With r2SCAN, we obtain for Hf2TiNi4As4 [Pm] an occupation n_4s per As atom of 1.6, a mean energy of the filled arsenic 4s states measured from the Fermi level of -12.36 eV, an occupation n_4p per As atom of 3.8 and a mean energy of the filled arsenic 4p states measured from the Fermi level of -4.57 eV. With r2SCAN, we obtain for PtGeTe [Pca21] an occupation n_5d per Pt atom of 8.9, a mean energy of the filled platinum 5d states measured from the valence band edge of -3.83 eV, an occupation n_4s per Ge atom of 1.6, a mean energy of the filled germanium 4s states measured from the valence band edge of -8.35 eV, an occupation n_4p per Ge atom of 2.6 and a mean energy of the filled germanium 4p states measured from the valence band edge of -3.41 eV. Calculations on Hg3GaI [P1] with r2SCAN+rVV10 yield an occupation n_5d per Hg atom of 10, a mean energy of the filled mercury 5d states measured from the Fermi level of -6.99 eV, an occupation n_4s per Ga atom of 1.6, a mean energy of the filled gallium 4s states measured from the Fermi level of -5.76 eV, an occupation n_4p per Ga atom of 2.1 and an occupation n_5p per I atom of 5.4. Calculations on Ba2AgTaO6 [Fm-3m] with r2SCAN yield an occupation n_2p per O atom of 5.1 and a mean energy of the filled oxygen 2p states measured from the valence band edge of -2.28 eV. Calculations on RbCr2SnO8 [C2/m] with r2SCAN+U yield an occupation n_5p per Sn atom of 0.8, a mean energy of the filled tin 5p states measured from the Fermi level of -6.60 eV, an occupation n_2p per O atom of 4.8 and a mean energy of the filled oxygen 2p states measured from the Fermi level of -4.46 eV. With r2SCAN, we obtain for Tl3Sc2US6 [C2/m] an occupation n_6s per Tl atom of 1.9, a mean energy of the filled thallium 6s states measured from the valence band edge of -5.77 eV, an occupation n_6p per Tl atom of 0.9, an occupation n_3d per Sc atom of 1.6, an occupation n_6d per U atom of 2.1 and an occupation n_5f per U atom of 3.1. With r2SCAN, we obtain for La3Y2Ir2 [C2/m] an occupation n_5d per La atom of 2.3, a mean energy of the filled lanthanum 5d states measured from the Fermi level of -1.94 eV, an occupation n_4f per La atom of 0.2, a mean energy of the filled lanthanum 4f states measured from the Fermi level of -1.93 eV, an occupation n_4d per Y atom of 1.8 and a mean energy of the filled yttrium 4d states measured from the Fermi level of -1.76 eV. With r2SCAN, we obtain for LaPdP [I41md] an occupation n_3p per P atom of 3.8 and a mean energy of the filled phosphorus 3p states measured from the Fermi level of -3.29 eV. With r2SCAN+U, we obtain for CsTi3Si2O(PO4)6 [C2/c] an occupation n_3p per P atom of 1.0, a mean energy of the filled phosphorus 3p states measured from the valence band edge of -7.98 eV, an occupation n_2p per O atom of 4.9 and a mean energy of the filled oxygen 2p states measured from the valence band edge of -5.74 eV. Calculations on CsCo2PdBr8 [R-3] with r2SCAN+U+rVV10 yield an occupation n_5p per Cs atom of 6.0, a mean energy of the filled cesium 5p states measured from the valence band edge of -7.12 eV, an occupation n_3d per Co atom of 7.3, a mean energy of the filled cobalt 3d states measured from the valence band edge of -3.80 eV, an occupation n_4d per Pd atom of 8.7 and a mean energy of the filled palladium 4d states measured from the valence band edge of -3.31 eV. With r2SCAN, we obtain for Yb4Os7Ge6 [Im-3m] an occupation n_4s per Ge atom of 1.2, a mean energy of the filled germanium 4s states measured from the Fermi level of -9.08 eV, an occupation n_4p per Ge atom of 2.7 and a mean energy of the filled germanium 4p states measured from the Fermi level of -3.43 eV. With r2SCAN+rVV10, we obtain for C10H14NO5P [P2_1] an occupation n_2p per C atom of 2.8, a mean energy of the filled carbon 2p states measured from the valence band edge of -4.48 eV, an occupation n_1s per H atom of 0.6, a mean energy of the filled hydrogen 1s states measured from the valence band edge of -5.55 eV, an occupation n_3p per P atom of 1.3 and a mean energy of the filled phosphorus 3p states measured from the valence band edge of -6.41 eV. Calculations on MgNbPtCu [F-43m] with r2SCAN yield an occupation n_4d per Nb atom of 4.6, a mean energy of the filled niobium 4d states measured from the Fermi level of -2.48 eV, an occupation n_5d per Pt atom of 9.0, a mean energy of the filled platinum 5d states measured from the Fermi level of -4.06 eV, an occupation n_3d per Cu atom of 9.7 and a mean energy of the filled copper 3d states measured from the Fermi level of -2.94 eV. With r2SCAN, we obtain for IrSnAs [P21/c] an occupation n_4s per As atom of 1.7, a mean energy of the filled arsenic 4s states measured from the Fermi level of -11.23 eV, an occupation n_4p per As atom of 3.4 and a mean energy of the filled arsenic 4p states measured from the Fermi level of -3.68 eV. With r2SCAN, we obtain for Pb4GdSb3O13 [R3m] an occupation n_4f per Gd atom of 7.1, a mean energy of the filled gadolinium 4f states measured from the valence band edge of -2.02 eV, an occupation n_5s per Sb atom of 0.7, a mean energy of the filled antimony 5s states measured from the valence band edge of -8.22 eV, an occupation n_5p per Sb atom of 1.1 and a mean energy of the filled antimony 5p states measured from the valence band edge of -4.77 eV. With r2SCAN, we obtain for Ac2SeSF2 [P-3m1] an occupation n_3p per S atom of 4.6, a mean energy of the filled sulfur 3p states measured from the valence band edge of -1.26 eV, an occupation n_2p per F atom of 5.4 and a mean energy of the filled fluorine 2p states measured from the valence band edge of -4.96 eV.